First-principles data

| compound | space group | case | functional | average displacement of first-nearest-neighbor atoms away from the defect site [Å] | maximum host-atom displacement [Å] |
|---|---|---|---|---|---|
| HfNi4Au | F-43m, no. 216 | neutral Au antisite on the Ni site, 24-atom supercell | r²SCAN | 0.075 | 0.083 |
| Sc3Co2Ga | P4/mmm, no. 123 | neutral Sc vacancy (13-fold site), 24-atom supercell | PBEsol | -0.103 | 0.315 |
| Li2Ba2PSb | P-6m2, no. 187 | neutral Sb antisite on the P site, 24-atom supercell | r²SCAN | 0.135 | 0.135 |
| Na2MnGeO4 | Pc, no. 7 | neutral Na vacancy (site 1 of 2), 32-atom supercell | r²SCAN | 0.214 | 0.323 |